PbSi<sub>5</sub> (lead silicide) (space group #42) / r²SCAN / unit-cell volume 1158 Å³ / number of formula units Z 8
Mg-Cu-In compound Mg<sub>3</sub>Cu<sub>8</sub>In (space group #160) / r²SCAN / unit cell volume (hexagonal axes, 36 atoms) 508.7 Å³
S<sub>3</sub>SbSc (space group #62) / HSE06+D3 / volume of the unit cell (20 atoms) 434.8 Å³
MnOsAl (space group P-1) / r²SCAN / unit cell volume 163.1 Å³ / number of formula units Z 4
BiHf<sub>2</sub>TaO<sub>8</sub> (bismuth hafnium tantalum oxide) (space group #3) / r²SCAN / unit-cell volume 154.8 Å³ / number of atoms in the cell 12
Al5NAs4 (space group Cm) / r²SCAN / unit cell volume 393.7 Å³ / number of formula units Z 2
AcZn<sub>2</sub>AlSi (actinium zinc aluminum silicide) (space group #44) / r²SCAN / volume of the unit cell 202.6 Å³ / number of atoms in the cell 10
CaCo<sub>2</sub>ZrO<sub>6</sub> (calcium cobalt zirconium oxide) (space group #155) / MACE-MPA-0 (machine-learned potential) / conventional cell volume (hexagonal axes) 314.8 Å³ / number of formula units Z 3
AsO<sub>4</sub>Yb (space group #141) / r²SCAN / cell volume 304.6 Å³ / number of atoms in the cell 24
SrCa<sub>3</sub>O<sub>4</sub> (strontium calcium oxide) (space group #221) / rSCAN / unit cell volume 117.9 Å³ / number of formula units Z 1
Ba4BiP (space group Cmcm) / GGA-PBE / unit cell volume (Z = 4) 988.4 Å³
Cu3MoO5(SO4) (space group Pnma) / r2SCAN+U / cell volume V 684.3 Å³ / number of formula units Z 4